Calculated properties

formula  symmetry  functional  result  measured
CaScIn4O8  R3m  r2SCAN  energy above hull (E_hull) 91 meV per atom; cohesion energy 5.03 eV/atom; Fermi-level density of states 0.13 per eV per atom; bare electronic specific heat coefficient γ 4.2 mJ/(mol K²); theoretical density 5.67 g/cm3  -
Zr2CuGe  P21/m  r2SCAN  energy above hull (E_hull) 60 meV per atom; cohesion energy 5.37 eV/atom; Fermi-level density of states 0.75 per eV per atom; bare electronic specific heat coefficient γ 7.04 mJ/(mol K²); theoretical density 7.22 g/cm3  -
VTe2  C2/m  r²SCAN+rVV10  energy above hull (E_hull) 85 meV per atom; cohesion energy 3.78 eV/atom; Fermi-level density of states 0.47 per eV per atom; bare electronic specific heat coefficient γ 3.36 mJ/(mol K²); theoretical density 6.56 g/cm3; energy of formation including the spin-orbit interaction -0.460 eV/atom  -
La3Pd3Cu  C2/m  r2SCAN  energy above hull (E_hull) 33 meV per atom; cohesion energy 4.70 eV/atom; Fermi-level density of states 0.75 per eV per atom; bare electronic specific heat coefficient γ 12.39 mJ/(mol K²); theoretical density 7.91 g/cm3  -
RhIn4  P4/mmm  r2SCAN  energy above hull (E_hull) 64 meV per atom; cohesion energy 3.26 eV/atom; Fermi-level density of states 0.54 per eV per atom; bare electronic specific heat coefficient γ 6.40 mJ/(mol K²); theoretical density 7.70 g/cm3  -
TaPt4Zn3  P4/mmm  r2SCAN  energy above hull (E_hull) 9 meV per atom; cohesion energy 5.04 eV/atom; Fermi-level density of states 0.29 per eV per atom; bare electronic specific heat coefficient γ 5.44 mJ/(mol K²); theoretical density 16.37 g/cm3; energy of formation including the spin-orbit interaction -0.629 eV/atom  -
GdMoB4  Pbam  harmonic phonons (r²SCAN, with PBEsol+U's Born charges)  entropy of lattice vibrations at 298 K at the r2SCAN level 84.6 J/(mol K); C_V(298 K) from r2SCAN harmonic phonons 98.4 J/(mol K); highest q = 0 phonon frequency from the analytic part of the r2SCAN dynamical matrix 852 cm-1; softest unstable phonon frequency calculated with the r2SCAN functional (negative, or 0 if there is none) 0 cm-1; lowest Γ-point optical phonon frequency (r2SCAN, negative if imaginary) 109 cm-1; r²SCAN mean phonon frequency 465 cm-1  -
HfZrO4  P-1  r2SCAN  molar heat capacity at constant volume at 50 K 13.2 J/(mol K); molar heat capacity at constant volume at 100 K 41.4 J/(mol K); molar heat capacity at constant volume at 200 K 87.6 J/(mol K); molar heat capacity at constant volume at 298 K 112.8 J/(mol K); molar heat capacity at constant volume at 600 K 138.0 J/(mol K); molar heat capacity at constant volume at 1000 K 145.2 J/(mol K)  -
ordered Ge0.75Si0.25O2  P2/m  PBEsol  frequency of the lowest Γ-point optical mode (negative values denote imaginary frequencies) 164.6 cm-1; directionally averaged linear coefficient of thermal expansion (CTE) at 300 K 5.215 ppm/°C; Grüneisen parameter at 300 K 1.220; C_p(300 K) 50.10 J/(mol K); entropy at 298.15 K 39.15 J/(mol K)  -
IrCo  P-3m1  PBEsol+DMFT  Sommerfeld constant 23.74 mJ/(mol K²)  -
tellurium(IV) oxide (TeO2)  P212121  r2SCAN  frequency of the lowest Γ-point optical mode (negative values denote imaginary frequencies) 54.87 cm-1; directionally averaged linear coefficient of thermal expansion (CTE) at 300 K 15.47 ppm/°C; Grüneisen parameter at 300 K 0.645; C_p(300 K) 58.95 J/(mol K); entropy at 298.15 K 70.20 J/(mol K)  TeO2 (P41212): heat capacity = 63.9 J/(mol K) (298 K), standard entropy = 17.7 cal/(mol K) (298 K); TeO2 (amorphous): linear thermal expansion coefficient = 17 10⁻⁶/K; TeO2 (paratellurite, P41212): Grüneisen parameter = 0.9 (298 K)
LaRuCu  Imma  r2SCAN  energy above hull (E_hull) 7 meV per atom; cohesion energy 4.89 eV/atom; Fermi-level density of states 0.70 per eV per atom; bare electronic specific heat coefficient γ 4.95 mJ/(mol K²); theoretical density 9.26 g/cm3  -